First-principles data

compound	symmetry	system	theory	average κ_lat (r2SCAN+U, 300 K) [W/m-K]	lattice thermal conductivity along the least conductive direction at room temperature (BTE, r2SCAN+U) [W/m-K]	κ_lat anisotropy ratio (max/min) at room temperature from BTE calculations using r2SCAN with a Hubbard U correction	average frequency-normalised phonon broadening at room temperature from r2SCAN+U Boltzmann transport calculations [%]	wave-like tunneling fraction of the lattice thermal conductivity at room temperature from the Boltzmann transport equation with r2SCAN+U [%]
Tl2Mo4O13	P63	temperature: 300	Boltzmann equation in r2SCAN+U	0.63	0.35	2.18	4.50	50.00